Calculated properties

r2SCAN+rVV10 gives Ge2O6Si (space group P312) a density of 5.78 g/cm3, a signed distance to the hull of all other phases (positive above) of 145 meV/atom and an atomization energy per atom of 5.48 eV per atom.